Cs₂ScO₆Cl in Fm3̄m, No. 225 by SCAN+rVV10 => enthalpy of formation -0.87 eV atom⁻¹